compound; space group; theory; wavenumber of the most intense infrared band [cm^-1]; intensity of the strongest infrared line [km/mol]; combined IR intensity of all vibrational modes [km/mol]; maximum polar-mode LO frequency ω_LO [cm^-1]
YLaTeO6; P-31c, no. 163; DFT (r2SCAN); 393; 1601; 7505; 709
cubic Hf3N4; -; DFT (r2SCAN); 319; 9285; 13162; 636